Computed values

Task: estimate the HSE06+SOC result for BaBiSe2F (space group P4/nmm).
Answer: conductivity-to-relaxation-time ratio (undoped, a direction, 300 K) 0.00047 ×10¹⁸ per Ω m s, conductivity-to-relaxation-time ratio (undoped, a direction, 600 K) 0.17 ×10¹⁸ per Ω m s and conductivity-to-relaxation-time ratio (undoped, a direction, 900 K) 1.4 ×10¹⁸ per Ω m s

Q: What does r2SCAN+SOC give for antiperovskite Sr3PbO (remark: The undoped crystal's own electrons and holes change the coefficient by 10 μV/K or more up to 10¹⁹ per cm³ at 300 K, up to 10¹⁹ at 600 K and up to 10²⁰ at 900 K, and the second set's often at heavier doping and lower temperature too. Those values hang on the gap, and on giving electrons and holes the same relaxation time. r2SCAN usually makes a gap too narrow. HSE06 gives these bands a gap of 0.02 eV)?
A: The undoped conductivity σ divided by scattering time τ at 300 K is 0.93 ×10¹⁸ per Ω m s, the undoped conductivity σ divided by scattering time τ at 600 K is 3.3 ×10¹⁸ per Ω m s and the undoped conductivity σ divided by scattering time τ at 900 K is 6.2 ×10¹⁸ per Ω m s.

Q: What does r2SCAN+SOC give for monoclinic Nb2PdS6 (space group C2/m, #12) (remark: The undoped crystal's own electrons and holes change the coefficient by 10 μV/K or more up to 10²⁰ per cm³ at 300 K, up to 10²⁰ at 600 K and up to 10²¹ at 900 K, and the second set's often at heavier doping and lower temperature too. Those values, of which some even have their sign reversed, hang on the overlap, and on giving electrons and holes the same relaxation time. r2SCAN can close a real gap. HSE06 gives these bands a gap of 0.01 eV)?
A: The undoped conductivity σ divided by scattering time τ at 300 K is 53 ×10¹⁸ per Ω m s, the undoped conductivity σ divided by scattering time τ at 600 K is 53 ×10¹⁸ per Ω m s and the undoped conductivity σ divided by scattering time τ at 900 K is 55 ×10¹⁸ per Ω m s.

Task: estimate the HSE06+SOC result for chalcopyrite CdGeAs2 (space group I-42d).
Answer: undoped conductivity σ divided by scattering time τ at 300 K 2.3e-05 ×10¹⁸ per Ω m s, undoped conductivity σ divided by scattering time τ at 600 K 0.012 ×10¹⁸ per Ω m s and undoped conductivity σ divided by scattering time τ at 900 K 0.13 ×10¹⁸ per Ω m s

Q: What does r2SCAN+SOC give for tetragonal Ba2WS5 (space group I4mm, #107) (remark: The undoped crystal's own electrons and holes change the coefficient by 10 μV/K or more up to 10¹⁸ per cm³ at 600 K and up to 10¹⁹ at 900 K, and the second set's often at heavier doping and lower temperature too. Those values hang on the gap, and on giving electrons and holes the same relaxation time. r2SCAN usually makes a gap too narrow. HSE06 gives these bands a gap of 1.20 eV)?
A: The undoped conductivity σ divided by scattering time τ at 600 K is 0.0071 ×10¹⁸ per Ω m s and the undoped conductivity σ divided by scattering time τ at 900 K is 0.11 ×10¹⁸ per Ω m s.

Task: estimate the HSE06+SOC result for monoclinic Ag2GeTe3 (space group Cc, #9).
Answer: undoped conductivity σ divided by scattering time τ at 300 K 0.0034 ×10¹⁸ per Ω m s, undoped conductivity σ divided by scattering time τ at 600 K 0.14 ×10¹⁸ per Ω m s and undoped conductivity σ divided by scattering time τ at 900 K 0.59 ×10¹⁸ per Ω m s

Q: What does r2SCAN+SOC give for SrCa3Sn2 (space group Pmc21) (remark: The undoped crystal's own electrons and holes change the coefficient by 10 μV/K or more up to 10¹⁸ per cm³ at 600 K and up to 10¹⁹ at 900 K, and the second set's often at heavier doping and lower temperature too. Those values, of which some even have their sign reversed, hang on the gap, and on giving electrons and holes the same relaxation time. r2SCAN usually makes a gap too narrow. HSE06 gives these bands a gap of 0.57 eV)?
A: The σ_cc/τ at zero doping and T = 300 K is 0.00017 ×10¹⁸ per Ω m s, the σ_cc/τ at zero doping and T = 600 K is 0.051 ×10¹⁸ per Ω m s and the σ_cc/τ at zero doping and T = 900 K is 0.45 ×10¹⁸ per Ω m s.

Q: What does r2SCAN+SOC give for tetragonal BaAu2O4 (space group I4_1/a, #88) (remark: The holes are so heavy that they may hop rather than move in bands, which the calculation assumes)?
A: The conductivity-to-relaxation-time ratio (undoped, a direction, 900 K) is 0.00015 ×10¹⁸ per Ω m s and the σ_cc/τ at zero doping and T = 900 K is 0.00027 ×10¹⁸ per Ω m s.